Calculated properties

Task: estimate the r²SCAN + spin-orbit coupling result for MgHg2Se2S (Cmc21) (remark: The undoped crystal's own electrons and holes change the coefficient by 10 μV/K or more up to 10¹⁸ per cm³ at 900 K, and the second set's often at heavier doping and lower temperature too. Those values hang on the gap, and on giving electrons and holes the same relaxation time. r2SCAN usually makes a gap too narrow. HSE06 gives these bands a gap of 1.21 eV).
Answer: undoped conductivity over relaxation time (a, 600 K) 0.0027 ×10¹⁸ per Ω m s, undoped conductivity over relaxation time (a, 900 K) 0.059 ×10¹⁸ per Ω m s, undoped conductivity over relaxation time (b, 600 K) 0.0025 ×10¹⁸ per Ω m s, undoped conductivity over relaxation time (b, 900 K) 0.055 ×10¹⁸ per Ω m s, undoped conductivity over relaxation time (c, 600 K) 0.0024 ×10¹⁸ per Ω m s and undoped conductivity over relaxation time (c, 900 K) 0.054 ×10¹⁸ per Ω m s